| compound | symmetry | case | theory | remark | ΔE_f [eV] |
|---|---|---|---|---|---|
| Sr₃Pd₆Bi₂Sb | P-3m1, No. 164 | neutral Pd vacancy defect (Vac(Pd)), 36-atom supercell, elemental reference states | r2SCAN+D3(BJ) | doubtful: it includes the strain energy of another functional's geometry | 0.9 |
| Nb3MoN4 | P-6m2 | neutral Mo-on-Nb antisite (site 2 of 2), 32-atom cell, from the pure elements | r2SCAN | - | 2.0 |
| Zr3Pt2CuInSn2 | Imm2 | neutral Cu vacancy, Cu-rich | r2SCAN | - | 2.1 |
| SrCaZn₂As₃ | P-1, No. 2 | neutral As vacancy defect (Vac(As)) (7-fold site), 28-atom supercell, elemental reference states | HSE06 | doubtful: it includes the strain energy of another functional's geometry | 3.2 |
| KLi₂As | Pmmn, No. 59 | neutral Li vacancy defect (Vac(Li)), in the lithium-rich limit | r2SCAN | - | 1.6 |
| MgRhF6 | R-3 | neutral Rh vacancy, Rh-rich | r2SCAN | ends as Mg on Rh's site beside a vacancy of Mg | 8.0 |
| Rb₂CuTaS₄ | Fddd, No. 70 | neutral Rb vacancy defect (Vac(Rb)), 32-atom supercell, elemental reference states | PBEsol | - | 3.4 |
| ordered Ge₀.₆Si₀.₄ | Imm2, No. 44 | neutral Ge self-interstitial (Geᵢ), 30-atom cell, Ge-rich growth conditions | r2SCAN+rVV10 | doubtful | 4.5 |
| Hf₆Al₂N | Fm-3m, No. 225 | neutral N vacancy defect (Vac(N)), 36-atom supercell, elemental reference states | HSE06 | doubtful: it includes the strain energy of another functional's geometry | 3.3 |
| Ca₂Hf₇O₁₆ | R-3, No. 148 | neutral Ca vacancy defect (Vac(Ca)), in the calcium-rich limit | r2SCAN | - | 9.9 |
| Ni₉Al₆Si₁₀ | Imm2, No. 44 | neutral Ni vacancy defect (Vac(Ni)), in the nickel-rich limit | PBEsol | - | 0.4 |
| ordered In₁.₅Ga₀.₅NAs | Cm, No. 8 | neutral In antisite on the Ga site (In(Ga)), 48-atom supercell, elemental reference states | optB88-vdW | doubtful: it includes the strain energy of another functional's geometry | 0.9 |
| SrCaCr2O8 | I-4m2 | neutral O vacancy (site 2 of 2), 36-atom cell, from the pure elements | vdW-DF-cx | doubtful: it includes the strain energy of another functional's geometry | 4.7 |
| Ti₆O₇ | P-1, No. 2 | neutral O vacancy defect (Vac(O)), in the oxygen-rich limit | r2SCAN | - | 5.1 |
| Ga₆PAs₅ | C2, No. 5 | neutral Cu interstitial (Cuᵢ), 36-atom supercell, elemental reference states | PBEsol | - | 1.9 |
| lambda-manganese dioxide | - | neutral O vacancy defect (Vac(O)), 24-atom cell, O-rich growth conditions | r2SCAN+rVV10 | not the ground state | 4.0 |
| Sr₂Pd₂Zn₃ | C2/m, No. 12 | neutral Pd antisite on the Zn site (Pd(Zn)) (4-fold site), 28-atom supercell, elemental reference states | r2SCAN | - | -0.1 |
| ordered Mg₀.₁₂₅Cd₀.₆₂₅Hg₀.₂₅Te | Pm, No. 6 | neutral Te vacancy defect (Vac(Te)) (site 1 of 8), 32-atom supercell, elemental reference states | r2SCAN | - | 0.4 |
| TaNb₂MoS₈ | Pmm2, No. 25 | neutral Mo antisite on the Nb site (Mo(Nb)) (site 2 of 2), 24-atom supercell, elemental reference states | optB88-vdW | doubtful: it includes the strain energy of another functional's geometry | 0.5 |
| zircon-type gadolinium vanadate | - | neutral vanadium vacancy defect (Va(V)), in the vanadium-rich limit | r2SCAN | - | 13.6 |
| ordered Sc₀.₃₇₅In₀.₁₂₅Al₀.₅N | Pm, No. 6 | neutral Al vacancy defect (Vac(Al)) (site 3 of 4), 48-atom supercell, elemental reference states | SevenNet-0 (machine-learned potential) | - | 7.3 |
| Ti₇MoC₄ | R3m, No. 160 | neutral C vacancy defect (Vac(C)) (next to 6 Ti), 24-atom supercell, elemental reference states | r2SCAN-L | doubtful: it includes the strain energy of another functional's geometry | 2.9 |
| In3Ga4P4As3 | R3m | neutral In vacancy (next to 3 As and 1 P), 42-atom cell, from the pure elements | GAM | doubtful: it includes the strain energy of another functional's geometry | 1.8 |
| MgAg14Al | Amm2 | neutral H interstitial, 32-atom cell, from the pure elements | PBEsol | - | 0.4 |